Computed values

r²SCAN + SOC run on orthorhombic Zn3Ti2O7 (zinc titanium oxide) (Cmc21, orthorhombic), electron transport finished: (S²σ/τ)_max at T = 300 K = 23 ×10¹⁰ W/(m K² s), (S²σ/τ)_max at T = 600 K = 44 ×10¹⁰ W/(m K² s), (S²σ/τ)_max at T = 900 K = 51 ×10¹⁰ W/(m K² s)
HSE06 + SOC run on orthorhombic SnZn2SiN4 (Pmn21, orthorhombic), electron transport finished: (S²σ/τ)_max at T = 300 K = 2.0 ×10¹⁰ W/(m K² s), (S²σ/τ)_max at T = 600 K = 5.6 ×10¹⁰ W/(m K² s), (S²σ/τ)_max at T = 900 K = 10 ×10¹⁰ W/(m K² s)
HSE06 + SOC run on tetragonal Ba3Hf2O7 (barium hafnium oxide) (I4/mmm, tetragonal), p-type conduction finished: (S²σ/τ)_max at T = 300 K = 26 ×10¹⁰ W/(m K² s), (S²σ/τ)_max at T = 600 K = 37 ×10¹⁰ W/(m K² s), (S²σ/τ)_max at T = 900 K = 41 ×10¹⁰ W/(m K² s)
r²SCAN + SOC run on gasparite-(La) (LaAsO4), p-type conduction finished: (S²σ/τ)_max at T = 300 K = 5.8 ×10¹⁰ W/(m K² s), (S²σ/τ)_max at T = 600 K = 8.6 ×10¹⁰ W/(m K² s), (S²σ/τ)_max at T = 900 K = 11 ×10¹⁰ W/(m K² s)